Simulation summary

beta′-AlTiNi₂ | r2SCAN | ΔEf -0.63 eV per atom
WNb in Fd3̄m, No. 227 | PBEsol | ΔEf -0.07 eV per atom